Calculated properties

DFT (r2SCAN) gives La5Pt2Al3 (space group Cmcm) a worst-axis resistivity scaling figure of merit ρ_0 × λ of 34.2 ×10⁻¹⁶ Ω m².
r²SCAN + spin-orbit coupling gives HgTe (space group P3221) (remark: The undoped crystal's own electrons and holes change the coefficient by 10 μV/K or more up to 10¹⁸ per cm³ at 600 K and up to 10¹⁹ at 900 K, and the second set's often at heavier doping and lower temperature too. Those values, of which some even have their sign reversed, hang on the gap, and on giving electrons and holes the same relaxation time. r2SCAN usually makes a gap too narrow. HSE06 gives these bands a gap of 0.89 eV) an intrinsic thermopower at 600 K of -410 μV/K and an intrinsic thermopower at 900 K of -292 μV/K.
DFT (r2SCAN) predicts that Cs5RbF6 (space group C2/m) has an electron DOS effective mass of 0.43 mₑ, an effective density of states for electrons at T = 300 K of 7.1e+18 cm⁻³, a spacing of the two lowest CBs of 1.02 eV, a hole eff. mass of 2.7 mₑ, a density of states effective mass of holes of 8.4 mₑ and a N_v at 300 K of 6.2e+20 cm⁻³.
DFT (r2SCAN) gives Sr2GeO4 (space group Pna2_1) an elastic stiffness constant C44 of 43.9 GPa, an elastic stiffness constant C55 of 35.1 GPa and an elastic stiffness constant C66 of 45.7 GPa.